With r2SCAN meta-GGA, we obtain for Fe₆CoAl (P4/mmm) a spectral width of the hyperbolic region of 0.00 eV, a chroma C* of 2, a lightness L* of 79, an a* value of -1, a b* value of 2 and a lowest of the three principal plasma energies of 5.38 eV.
Calculations on Sc2SbBr2 (P-3m1) with r2SCAN meta-GGA yield a spectral width of the hyperbolic region of 0.63 eV, a chroma C* of 9, a lightness L* of 49, an a* value of 7, a b* value of -6 and a lowest of the three principal plasma energies of 0.44 eV.
With r2SCAN meta-GGA, we obtain for TaGa2 (Cmmm) a spectral width of the hyperbolic region of 0.00 eV, a chroma C* of 5, a lightness L* of 77, an a* value of 0.00, a b* value of 5 and a lowest of the three principal plasma energies of 4.11 eV.
With r2SCAN meta-GGA, we obtain for TiTa₃S₈ (P2/m) a spectral width of the hyperbolic region of 0.18 eV, a chroma C* of 22, a lightness L* of 72, an a* value of -6, a b* value of 21 and a lowest of the three principal plasma energies of 1.26 eV.
With r2SCAN meta-GGA, we obtain for CuGePSe (R3m) a spectral width of the hyperbolic region of 0.00 eV, a chroma C* of 5, a lightness L* of 64, an a* value of -3, a b* value of -4 and a lowest of the three principal plasma energies of 1.13 eV.
Calculations on ScNi₄P₃ (P4/mmm) with r2SCAN meta-GGA yield a spectral width of the hyperbolic region of 0.00 eV, a chroma C* of 3, a lightness L* of 73, an a* value of -2, a b* value of -2 and a lowest of the three principal plasma energies of 4.75 eV.
Calculations on Ti₅Al₃N (P6₃/mcm) with r2SCAN meta-GGA yield a spectral width of the hyperbolic region of 0.00 eV, a chroma C* of 5, a lightness L* of 78, an a* value of 2, a b* value of 5 and a lowest of the three principal plasma energies of 1.80 eV.